formula	space group	method	result
ordered PdSn0.75Si0.25	No. 6	r²SCAN	palladium 4d occupation number per atom 9.3; centre of gravity of the occupied Pd 4d states with respect to the Fermi energy -3.88 eV; tin 5s occupation number per atom 1.5; centre of gravity of the occupied Sn 5s states with respect to the Fermi energy -7.67 eV; tin 5p occupation number per atom 2.5; centre of gravity of the occupied Sn 5p states with respect to the Fermi energy -3.63 eV
Ba2 Bi6 Pt1	No. 164	r²SCAN+rVV10	bismuth 6p occupation number per atom 3.5; centre of gravity of the occupied Bi 6p states with respect to the Fermi energy -2.67 eV
Na3ZnH5	I4/mcm	r²SCAN	zinc 3d occupation number per atom 10; Zn 3d-band center vs. VBM (occupied states) -5.93 eV; hydrogen 1s occupation number per atom 1.6; H 1s-band center vs. VBM (occupied states) -2.07 eV
Hf7 Pt3	No. 186	r²SCAN	hafnium 5d occupation number per atom 3.0; centre of gravity of the occupied Hf 5d states with respect to the Fermi energy -2.06 eV; platinum 5d occupation number per atom 8.7; centre of gravity of the occupied Pt 5d states with respect to the Fermi energy -4.49 eV
Er5 Ni2 Te2	No. 63	r²SCAN	tellurium 5p occupation number per atom 4.5; centre of gravity of the occupied Te 5p states with respect to the Fermi energy -4.08 eV
Ge6 Mn6 Yb1	No. 38	r²SCAN	ytterbium 5d occupation number per atom 2.3; centre of gravity of the occupied Yb 5d states with respect to the Fermi energy -4.41 eV; ytterbium 4f occupation number per atom 13.7; centre of gravity of the occupied Yb 4f states with respect to the Fermi energy -0.36 eV; manganese 3d occupation number per atom 5.7; centre of gravity of the occupied Mn 3d states with respect to the Fermi energy -2.75 eV
Cu1 Ga2 Ir1	No. 67	r²SCAN	iridium 5d occupation number per atom 8.1; centre of gravity of the occupied Ir 5d states with respect to the Fermi energy -3.67 eV; copper 3d occupation number per atom 9.7; centre of gravity of the occupied Cu 3d states with respect to the Fermi energy -3.87 eV; gallium 4s occupation number per atom 1.1; centre of gravity of the occupied Ga 4s states with respect to the Fermi energy -8.04 eV
Fe3 Rh3 V2	No. 47	r²SCAN	vanadium 3d occupation number per atom 3.8; centre of gravity of the occupied V 3d states with respect to the Fermi energy -2.22 eV; iron 3d occupation number per atom 6.6; centre of gravity of the occupied Fe 3d states with respect to the Fermi energy -2.96 eV; rhodium 4d occupation number per atom 8.4; centre of gravity of the occupied Rh 4d states with respect to the Fermi energy -3.04 eV
Al15 Ga4 Zn1	No. 123	r²SCAN	zinc 3d occupation number per atom 9.9; centre of gravity of the occupied Zn 3d states with respect to the Fermi energy -7.97 eV; gallium 4s occupation number per atom 1.1; centre of gravity of the occupied Ga 4s states with respect to the Fermi energy -5.99 eV; gallium 4p occupation number per atom 2.2; centre of gravity of the occupied Ga 4p states with respect to the Fermi energy -4.43 eV
CaIr2SiAs	P4/nmm	r²SCAN	iridium 5d occupation number per atom 8.1; centre of gravity of the occupied Ir 5d states with respect to the Fermi energy -3.40 eV; silicon 3p occupation number per atom 2.9; centre of gravity of the occupied Si 3p states with respect to the Fermi energy -4.33 eV; arsenic 4s occupation number per atom 1.6; centre of gravity of the occupied As 4s states with respect to the Fermi energy -12.31 eV
Ca1 Pd15 Y4	No. 123	r²SCAN	yttrium 4d occupation number per atom 2.0; centre of gravity of the occupied Y 4d states with respect to the Fermi energy -2.78 eV; palladium 4d occupation number per atom 9.4; centre of gravity of the occupied Pd 4d states with respect to the Fermi energy -2.47 eV
ordered SnSe0.75S0.25	No. 6	r²SCAN+rVV10	tin 5s occupation number per atom 1.8; Sn 5s-band center vs. VBM (occupied states) -5.90 eV; tin 5p occupation number per atom 1.8; selenium 4p occupation number per atom 4.5; Se 4p-band center vs. VBM (occupied states) -2.96 eV; sulfur 3p occupation number per atom 4.6
Bi1 Pd1 Sc1 Se3	No. 11	r²SCAN+rVV10	bismuth 6s occupation number per atom 1.9; Bi 6s-band center vs. VBM (occupied states) -10.85 eV; bismuth 6p occupation number per atom 2.4; palladium 4d occupation number per atom 9.2; Pd 4d-band center vs. VBM (occupied states) -3.02 eV; scandium 3d occupation number per atom 1.7
C12H8AgAsF6N4S	P-1	r²SCAN+rVV10	arsenic 4p occupation number per atom 0.9; As 4p-band center vs. VBM (occupied states) -8.47 eV; nitrogen 2p occupation number per atom 3.4; N 2p-band center vs. VBM (occupied states) -5.15 eV; hydrogen 1s occupation number per atom 0.7; H 1s-band center vs. VBM (occupied states) -6.75 eV
F7 Ge1 K3	No. 127	r²SCAN	fluorine 2p occupation number per atom 5.7; F 2p-band center vs. VBM (occupied states) -2.70 eV
La7 Pt2 Te2	No. 44	r²SCAN	lanthanum 5d occupation number per atom 2.2; centre of gravity of the occupied La 5d states with respect to the Fermi energy -1.82 eV; lanthanum 4f occupation number per atom 0.1; centre of gravity of the occupied La 4f states with respect to the Fermi energy -1.88 eV; platinum 5d occupation number per atom 8.8; centre of gravity of the occupied Pt 5d states with respect to the Fermi energy -3.49 eV